AgAuNiSn (space group P3m1), at 2.5 GPa by GGA-PBEsol -> density of states within about 0.2 eV of the Fermi level 0.403 states/eV per atom, mean Fermi velocity 5.847 10⁵ m/s
CoSi2 (space group I4/mcm) by WC -> density of states within about 0.2 eV of the Fermi level 0.341 states/eV per atom
PdRh2Sr2 (space group Immm) by DFT-LDA -> density of states within about 0.2 eV of the Fermi level 0.717 states/eV per atom
Al6HfY (space group P-6m2) by HSE -> density of states within about 0.2 eV of the Fermi level 0.219 states/eV per atom
InRh2Mn (space group P4/mmm), +2% equibiaxial strain in (001) by AM05 -> density of states within about 0.2 eV of the Fermi level 0.721 states/eV per atom, mean Fermi velocity 2.449 10⁵ m/s, spin polarisation near the Fermi level 62.65 %, largest spin moment on one atom 3.686 μB
In2Ni3Ge (space group P6/mmm), -2.4% equibiaxial strain in (11-20) by optB86b-vdW -> density of states within about 0.2 eV of the Fermi level 0.544 states/eV per atom
Co4Pd3Ni3 (space group P3m1), +2% uniaxial strain along [11-20] by optB86b-vdW -> density of states within about 0.2 eV of the Fermi level 1.184 states/eV per atom, spin polarisation near the Fermi level -69.36 %, largest spin moment on one atom 1.821 μB
In3B2As2Sb3 (space group R3m) by r²SCAN -> density of states within about 0.2 eV of the Fermi level 0.195 states/eV per atom
Ti2NbSb (space group Ama2), -1.5% biaxial strain in the (001) plane by WC -> density of states within about 0.2 eV of the Fermi level 1.318 states/eV per atom
Zn2AuBa (space group R-3m) by r²SCAN -> density of states within about 0.2 eV of the Fermi level 0.639 states/eV per atom, mean Fermi velocity 5.354 10⁵ m/s, Drude plasma energy (mean over directions) 5.084 eV, Drude plasma energy (in the basal plane) 5.896 eV, Drude plasma energy (along c) 2.829 eV, resistivity times mean free path, ρλ (mean over directions) 13.36 10⁻¹⁶ Ω m²
Au2Zr3Hf (space group P4mm) by rev-vdW-DF2 -> density of states within about 0.2 eV of the Fermi level 0.527 states/eV per atom
GaB3N3As (space group R3m), at the lattice parameters of AlB3N3As by r2SCAN+rVV10 -> density of states within about 0.2 eV of the Fermi level 0.084 states/eV per atom
SnNi8 (space group I4/mmm), -3% equibiaxial strain in (001) by GGA-PBEsol -> density of states within about 0.2 eV of the Fermi level 1.442 states/eV per atom, spin polarisation near the Fermi level -47.69 %, largest spin moment on one atom 0.328 μB, energy relative to the unstrained cell 17.76 meV/atom, mean in-plane stress, positive in tension -9.078 GPa
AlCuAu2 (space group P4/mmm), at the lattice parameters of Pt2CuAl by rev-vdW-DF2 -> density of states within about 0.2 eV of the Fermi level 0.284 states/eV per atom, mean Fermi velocity 10.79 10⁵ m/s
Ta5V2 (space group I4/mmm) by MGGAC -> density of states within about 0.2 eV of the Fermi level 1.334 states/eV per atom
Pt2HfSc2 (space group P-3m1) by TM -> density of states within about 0.2 eV of the Fermi level 0.585 states/eV per atom
In2Ca6O (space group Fm-3m), -1% equibiaxial strain in (110) by HSE -> density of states within about 0.2 eV of the Fermi level 0.879 states/eV per atom, energy relative to the unstrained cell 1.302 meV/atom, mean in-plane stress, positive in tension -0.739 GPa
Au5Ta (space group C2/m) by HSE -> density of states within about 0.2 eV of the Fermi level 0.261 states/eV per atom
Ni2ZrSi2 (space group P4/nmm) by OFR2 -> density of states within about 0.2 eV of the Fermi level 0.429 states/eV per atom
HfTi3C4 (space group Cmmm), -2% equibiaxial strain in (001) by GGA-PBEsol -> density of states within about 0.2 eV of the Fermi level 0.149 states/eV per atom, energy relative to the unstrained cell 15.80 meV/atom, mean in-plane stress, positive in tension -12.20 GPa
Ni2TiSi6 (space group Immm), -1% equibiaxial strain in (010) by r²SCAN -> density of states within about 0.2 eV of the Fermi level 0.387 states/eV per atom, energy relative to the unstrained cell 1.827 meV/atom, mean in-plane stress, positive in tension -2.148 GPa
RhTi8 (space group I4/mmm), at 12 GPa by SOGGA11 -> density of states within about 0.2 eV of the Fermi level 1.745 states/eV per atom
HfZr4Zn5 (space group P4/mmm), +0.8% uniaxial strain along [100] by GGA-PBEsol -> density of states within about 0.2 eV of the Fermi level 0.277 states/eV per atom, energy relative to the unstrained cell 0.263 meV/atom, uniaxial stress, positive in tension 0.565 GPa
AuPd2Ba (space group R-3m), (10-10)-oriented surface, thickness t = 8.0 Å by HISS -> density of states within about 0.2 eV of the Fermi level 0.331 states/eV per atom